## Ba3MgTa2O9 in P-3m1, at 600 K
DFT (r2SCAN) results
frequency below which heat is carried in 100 nm grains (50%): 83 cm-1
frequency below which heat is carried in 100 nm grains (90%): 346 cm-1